{"formula": "MgHfWO6", "sg": "P42nm", "xc": "DFT (r2SCAN)", "square root of the c-axis mean-square displacement (MSD) of Mg at 298 K [Å]": 0.065, "u_rms,⊥c(Mg, 298 K) [Å]": 0.079, "square root of the c-axis mean-square displacement (MSD) of Hf at 298 K [Å]": 0.060, "u_rms,⊥c(Hf, 298 K) [Å]": 0.074, "square root of the c-axis mean-square displacement (MSD) of W at 298 K [Å]": 0.054, "u_rms,⊥c(W, 298 K) [Å]": 0.061}
{"formula": "trigonal Mg2Ga2Se2S3", "sg": "P-3m1", "xc": "r2SCAN+rVV10", "square root of the c-axis mean-square displacement (MSD) of Mg at 298 K [Å]": 0.110, "u_rms,⊥c(Mg, 298 K) [Å]": 0.106, "square root of the c-axis mean-square displacement (MSD) of Ga at 298 K [Å]": 0.099, "u_rms,⊥c(Ga, 298 K) [Å]": 0.096, "square root of the c-axis mean-square displacement (MSD) of Se at 298 K [Å]": 0.099, "u_rms,⊥c(Se, 298 K) [Å]": 0.090}
{"formula": "tetragonal InAsS4", "sg": "I-4", "xc": "r2SCAN+rVV10", "square root of the c-axis mean-square displacement (MSD) of In at 298 K [Å]": 0.130, "u_rms,⊥c(In, 298 K) [Å]": 0.119, "square root of the c-axis mean-square displacement (MSD) of As at 298 K [Å]": 0.109, "u_rms,⊥c(As, 298 K) [Å]": 0.112, "square root of the c-axis mean-square displacement (MSD) of S at 298 K [Å]": 0.146, "u_rms,⊥c(S, 298 K) [Å]": 0.129}
{"formula": "orthorhombic Ba3BPS7", "sg": "Pnma", "xc": "r2SCAN+rVV10", "root mean square displacement (RMSD) of Ba along the crystallographic a axis at 298 K [Å]": 0.114, "r.m.s. amplitude of vibration of barium parallel to the b axis at 298 K [Å]": 0.124, "square root of the c-axis mean-square displacement (MSD) of Ba at 298 K [Å]": 0.110, "root mean square displacement (RMSD) of B along the crystallographic a axis at 298 K [Å]": 0.107, "r.m.s. amplitude of vibration of boron parallel to the b axis at 298 K [Å]": 0.111, "square root of the c-axis mean-square displacement (MSD) of B at 298 K [Å]": 0.106}
{"formula": "monoclinic cesium strontium uranium selenide Cs3Sr2USe6", "sg": "C2/m", "xc": "r2SCAN+rVV10", "root mean square displacement (RMSD) of Cs along the crystallographic a axis at 298 K [Å]": 0.160, "r.m.s. amplitude of vibration of cesium parallel to the b axis at 298 K [Å]": 0.152, "square root of the c-axis mean-square displacement (MSD) of Cs at 298 K [Å]": 0.134, "root mean square displacement (RMSD) of Sr along the crystallographic a axis at 298 K [Å]": 0.103, "r.m.s. amplitude of vibration of strontium parallel to the b axis at 298 K [Å]": 0.103, "square root of the c-axis mean-square displacement (MSD) of Sr at 298 K [Å]": 0.119}
{"formula": "zircon-type ScPO4", "sg": "I41/amd", "xc": "DFT (r2SCAN)", "square root of the c-axis mean-square displacement (MSD) of Sc at 298 K [Å]": 0.057, "u_rms,⊥c(Sc, 298 K) [Å]": 0.064, "square root of the c-axis mean-square displacement (MSD) of P at 298 K [Å]": 0.049, "u_rms,⊥c(P, 298 K) [Å]": 0.059, "square root of the c-axis mean-square displacement (MSD) of O at 298 K [Å]": 0.068, "u_rms,⊥c(O, 298 K) [Å]": 0.081}
{"formula": "monoclinic Zn2TeO5", "sg": "C2/c", "xc": "DFT (r2SCAN)", "root mean square displacement (RMSD) of O along the crystallographic a axis at 298 K [Å]": 0.090, "r.m.s. amplitude of vibration of oxygen parallel to the b axis at 298 K [Å]": 0.082, "square root of the c-axis mean-square displacement (MSD) of O at 298 K [Å]": 0.088}
{"formula": "tetragonal lithium cadmium iodide Li2CdI4", "sg": "I-4", "xc": "r2SCAN+rVV10", "square root of the c-axis mean-square displacement (MSD) of Li at 298 K [Å]": 0.207, "u_rms,⊥c(Li, 298 K) [Å]": 0.209, "square root of the c-axis mean-square displacement (MSD) of Cd at 298 K [Å]": 0.184, "u_rms,⊥c(Cd, 298 K) [Å]": 0.184, "square root of the c-axis mean-square displacement (MSD) of I at 298 K [Å]": 0.179, "u_rms,⊥c(I, 298 K) [Å]": 0.185}